Crystal  Space group  System  observed  Method  Remark  Result
tetragonal MnIr (110)/fergusonite GdNbO4 (010)  -  -  -  r2SCAN+rVV10  this method failed a lab check: work of separation  W_sep 1.56 J m⁻²
As2 Pt1 Sr2  C2/m  -  -  r2SCAN+rVV10  -  stiffness matrix element C11 104 GPa; stiffness matrix element C12 35.3 GPa; stiffness matrix element C13 43.5 GPa; stiffness matrix element C22 119 GPa; stiffness matrix element C23 41.5 GPa; stiffness matrix element C33 92.9 GPa
fluorite CdF2  Fm-3m  -2.25% uniaxial strain along [111]  unstrained CdF2 (cubic fluorite, Fm-3m): band gap = 8.0 eV  DD-r2SCANH  -  theoretical electronic band gap 7.42 eV
Br6 Cs1 K1 Pu1  Cc  -  -  r2SCAN+U  -  plutonium site moment 4.03 μ_B
Ag2 Cu1 O6 Se2  C2/m  -  -  r2SCAN+rVV10  -  average volume per atom 14.7 Å3/atom
Mg5Pd4Au  P4/mmm  -  -  r²SCAN  -  absorptive part of the interband relative permittivity at 0.5 eV 99; absorptive part of the interband relative permittivity at 0.75 eV 42; absorptive part of the interband relative permittivity at 1 eV 19; absorptive part of the interband relative permittivity at 1.25 eV 11; absorptive part of the interband relative permittivity at 1.5 eV 7.1; absorptive part of the interband relative permittivity at 2 eV 6.8
Ag1 Au4 Ba1 In2  R-3m  -  -  r²SCAN  -  free-carrier plasma energy without interband screening 5.24 eV; smallest principal Drude plasma energy ħω_p 2.26 eV; lowest plasmon frequency 10.27 eV; localized surface plasmon resonance quality factor −ε_1/ε_2 at 633 nm 0.38; absorptance averaged over the solar spectrum in the opaque limit 32 %; luminous transmittance of a 10 nm thick film 21 %
FeNiPt2  I4/mmm  -  -  r²SCAN  -  hyperbolic bandwidth 0.00 eV; mean interband ε″ (800–2500 nm) 31
BaLaNi2Sb2  P-3m1  -  -  r2SCAN+rVV10  -  N_5d(E_F) of Ba in states/(eV·Ba atom) 0.13; N_5d(E_F) of La in states/(eV·La atom) 0.26; N_4f(E_F) of La in states/(eV·La atom) 0.047; N_3d(E_F) of Ni in states/(eV·Ni atom) 0.53; N_5s(E_F) of Sb in states/(eV·Sb atom) 0.009; N_5p(E_F) of Sb in states/(eV·Sb atom) 0.29
K4NaNp3O12  I4/mmm  -  -  r2SCAN+U  -  E_above_hull 0.0 meV/atom; crystal density 5.73 g/cm^3
Ag3 As1 F12  P-1  -  -  r²SCAN  -  incompressibility 22 GPa
Mo1 O7 W1 Zr1  P2_1  -  -  r2SCAN+rVV10  -  net magnetic moment μ 0.00 μB per atom
Sb2 Te3  Pnma  temperature: 600, bands: hse06  -  Boltzmann transport at a constant relaxation time (r2SCAN's bands fitted to HSE06's, with spin-orbit coupling)  -  intrinsic (undoped) thermoelectric power at 600 K -80 uV/K
Cu1 Sc3 Se1  C2/m  -  -  r²SCAN  -  smallest copper–copper separation d_min 2.47 Å; d_NN(Sc–Cu) 2.66 Å; d_NN(Sc–Se) 2.76 Å; smallest scandium–scandium separation d_min 2.80 Å
As2 Hf1 Ni2  P-3m1  -  -  HSE  -  DOS within ~0.2 eV of E_F 0.355 states/eV per atom; elastic constant C11 252.3 GPa; elastic constant C12 134.7 GPa; elastic constant C13 93.33 GPa; elastic constant C33 237.1 GPa; elastic constant C44 -1.32 GPa
ordered Sc3SiTe1.5Se0.5  P-1  neutral selenium-on-tellurium antisite defect (site 1 of 2), 36-site supercell  -  r²SCAN  -  average outward relaxation of the first-neighbor shell around the defect -0.117 Å; max. displacement of host atoms 0.137 Å
In2 Ni1 Sc5  Pbam  -  -  r²SCAN  -  N_3d(E_F) of Sc in states/(eV·Sc atom) 0.79; N_3d(E_F) of Ni in states/(eV·Ni atom) 0.43; N_5s(E_F) of In in states/(eV·In atom) 0.013; N_5p(E_F) of In in states/(eV·In atom) 0.32
ordered LaGa0.5Al1.5  Pmm2  -  -  r²SCAN  -  absorptive part of the interband relative permittivity at 0.5 eV 11; absorptive part of the interband relative permittivity at 0.75 eV 12; absorptive part of the interband relative permittivity at 1 eV 15; absorptive part of the interband relative permittivity at 1.25 eV 22; absorptive part of the interband relative permittivity at 1.5 eV 20; absorptive part of the interband relative permittivity at 2 eV 16
B1 O4 V1  I4_1/amd  -  -  LDA  -  incompressibility 298 GPa
Mg7Au2Sn  I4/mmm  -  -  r²SCAN  -  density of states at the Fermi level with spin-orbit coupling 0.30 per eV per atom
Pd4 Se1  P-42_1c  -  band gap = 0 eV (a metal, no gap)  SCAN+rVV10  -  theoretical electronic band gap 0.00 eV
C2 Co1 Li2 O6  P2_1/c  -  -  r2SCAN+U  -  average volume per atom 12.7 Å3/atom
O3 Sr4  I-43m  -  -  r²SCAN  -  crystal density 4.45 g/cm^3; energy relative to competing phases 112 meV/atom; cohesion energy 4.68 eV/atom
Au1 Cs4 F1  Cmcm  -  -  HSE  -  theoretical electronic band gap 0.00 eV
Ba1 Ca2 Mg3  P4/mmm  -  -  r²SCAN  -  incompressibility 22 GPa
ZnGa2Te2S2  P1  electrons  -  HSE06 + spin-orbit coupling  -  S (900 K, doping 1e+18 cm⁻³) -602 uV/K; S (900 K, doping 1e+19 cm⁻³) -407 uV/K; S (900 K, doping 1e+20 cm⁻³) -232 uV/K; S (900 K, doping 1e+21 cm⁻³) -103 uV/K
In3 Rh4 Sc1  Pmmm  -  -  GGA-PBEsol  -  average volume per atom 16.2 Å3/atom
Ca6PtP2  P-62m  -  -  r2SCAN+rVV10  -  net magnetic moment μ 0.07 μB per atom
ScTe  P63/mmc  (10-10) surface  -  r²SCAN  -  WF 3.48 eV
Ba1 S3  P-42_1m  sulfur-site phosphorus, Wyckoff position 2c at (0, 0.5, 0.21)  -  r2SCAN+rVV10 with HSE06 band edges  -  emission FWHM at room temperature for electron capture in charge state 0 0.40 eV
TiNbAl6  Cmme  -  -  rev-vdW-DF2  -  DOS within ~0.4 eV of E_F 0.317 states/eV per atom
ordered Ba0.5Sr0.5As  P-62m  -  -  r2SCAN+rVV10 and r2SCAN  signs depend on the cell's orientation  piezo coefficient d11 -4.9 pC/N